Si(110) (Fd-3m) covered by BiNbO4(010) (Pnna) | r2SCAN+rVV10 with HSE06 band edges | VBO (BiNbO4 relative to Si) -2.93 eV
tricalcium diphosphide (Ia-3, no. 206) | r2SCAN+rVV10 | computed bandgap energy 2.18 eV
Er2S3 (Pnma) | r2SCAN shifted to the HSE06 gap | RI at 589 nm (along a) 2.90 | n (E ∥ b, λ = 589 nm) 2.88 | refractive index along the c axis at 589 nm 3.00
SbAsSe3 (Pnma, no. 62) | DFT-HSE06 | computed bandgap energy 0.92 eV
B18H16S2 (P2_1/c, no. 14) | DFT-HSE06 | computed bandgap energy 5.07 eV
GdZn3N3 (P6_3/mmc, no. 194) | DFT-r2SCAN | EFG tensor eigenvalue Vzz for Gd 0.118 ×10²¹ V/m² | ηQ(Gd) 0.11 | Gd quadrupolar coupling magnitude 3.61 MHz | highest NQR transition frequency for Gd 1.81 MHz
YScB2O6 (R-3, no. 148), temperature: 300, grain: 20 | Boltzmann equation in PET-MAD, on a structure that the potential relaxed and DFT didn't | ratio of coherences' conductivity κC to total lattice thermal conductivity at room temperature (Boltzmann equation, machine-learned force field) 5.08 % | relative weight of the four-phonon channel in the scattering of phonons that carry heat, from MLIP-based Boltzmann transport at room temperature 5.8 % | cutoff MFP giving half of the total lattice thermal conductivity at room temperature by the BTE with a machine-learned force field 26.8 nm | lattice contribution to the a-axis thermal conductivity at room temperature (MLFF + BTE) 7.90 W/m-K | MLIP-based phonon thermal conductivity in the b direction at room temperature from Boltzmann transport theory 7.90 W/m-K | κL along c at room temperature (MLIP-BTE) 8.60 W/m-K
Tl3Bi3NpS8 (R-3m) | r2SCAN+rVV10 | largest sphere-integrated spin magnetic moment 2.95 μ_B
Mn2Al (I4/mmm, no. 139) | DFT-r2SCAN | slope of ln(magnetic moment) vs. ln(volume) 1.18 | bulk modulus (K) 87.2 GPa
CeMn2GaO6 (R3, no. 146) | DFT-HSE06 | computed minimum direct band gap 0.98 eV
CoPtGe4 (R-3m, no. 166) | DFT-r2SCAN | EFG tensor eigenvalue Vzz for Co -0.79 ×10²¹ V/m² | ηQ(Co) 0.00 | Co quadrupolar coupling magnitude 8.04 MHz | highest NQR transition frequency for Co 1.72 MHz
W2TiS2Se4 (P3m1, no. 156), -3.6% strain applied along the [11-20] axis | PBEsol+DMFT | maximum dynamically screened moment of a d shell in the paramagnetic state 0.070 μ_B | largest instantaneous d-shell magnetic moment 1.468 μ_B | quasiparticle mass enhancement 1.044
ReBrCl3 (C2/m, no. 12) | r2SCAN+rVV10 | largest sphere-integrated spin magnetic moment 0.99 μ_B
Sr5(AsO4)3F (P6_3/m, no. 176), electrons | HSE06 with spin–orbit coupling | absolute Seebeck coefficient S(T = 600 K) at doping level N = 1e+18 cm⁻³ -479 μV/K | absolute Seebeck coefficient S(T = 600 K) at doping level N = 1e+19 cm⁻³ -284 μV/K | absolute Seebeck coefficient S(T = 600 K) at doping level N = 1e+20 cm⁻³ -114 μV/K
(100) Cu5GaAl2 surface (I4/mmm, no. 139), d_slab = 10.5 Å | r2SCAN+SOC | electron work function 4.77 eV
ScMoAl (Imma, no. 74) | DFT-r2SCAN | computed bandgap energy 0.00 eV
(21-31) Sc3RhAl3Si2 surface (P-62m, no. 189) | DFT-r2SCAN | surface energy 1.71 J m⁻²
LiHoSn (P63mc) | DFT-r2SCAN | elastic constant C11 121 GPa | elastic constant C12 26.4 GPa | elastic constant C13 32.5 GPa | elastic constant C33 103 GPa | elastic constant C44 53.7 GPa
C8H18N2O9 (P2/c, no. 13) | r2SCAN+rVV10 | 2p-projected electron count per C site in the occupied bands 2.4 | centre of gravity of the occupied C 2p states with respect to the top of the valence band -4.99 eV | 1s-projected electron count per H site in the occupied bands 0.5 | centre of gravity of the occupied H 1s states with respect to the top of the valence band -5.62 eV | 2p-projected electron count per O site in the occupied bands 4.7 | centre of gravity of the occupied O 2p states with respect to the top of the valence band -2.96 eV
BaSrCuS3 (Cmcm, no. 63) | r2SCAN+rVV10 | Sr quadrupolar coupling magnitude 23.7 MHz | highest NQR transition frequency for Sr 3.63 MHz | EFG tensor eigenvalue Vzz for Cu 0.80 ×10²¹ V/m² | ηQ(Cu) 0.09 | Cu quadrupolar coupling magnitude 4.25 MHz | highest NQR transition frequency for Cu 2.13 MHz
Y4SnSb2Se (P2/m, no. 10) | r2SCAN+rVV10 (remark: metallic, and in good metals electrons carry most of the heat) | ratio of bulk modulus to shear modulus 1.67 | longitudinal acoustic velocity 4.49 km/s | shear wave velocity 2.59 km/s | average sound velocity 2.88 km/s | Debye characteristic temperature 281 K | lower limit of lattice thermal conductivity 0.58 W/m-K
CaSn(AsO4)2 (C2/m), electrons | HSE06 with spin–orbit coupling | absolute Seebeck coefficient S(T = 600 K) at doping level N = 1e+18 cm⁻³ -484 μV/K | absolute Seebeck coefficient S(T = 600 K) at doping level N = 1e+19 cm⁻³ -289 μV/K | absolute Seebeck coefficient S(T = 600 K) at doping level N = 1e+20 cm⁻³ -118 μV/K
PdSeO3 (C2/m) | r2SCAN+rVV10 | Se–O nearest-neighbor distance 1.68 angstrom | Pd–O nearest-neighbor distance 2.01 angstrom
La2Zn3Al5 (Ibam, no. 72) | DFT-r2SCAN | ratio of absorption cross-section to particle volume for a small sphere suspended in water at wavelengths of 400 to 700 nm 11 μm²/μm³ | ratio of absorption cross-section to particle volume for a small sphere suspended in water at wavelengths of 700 to 1350 nm 4.3 μm²/μm³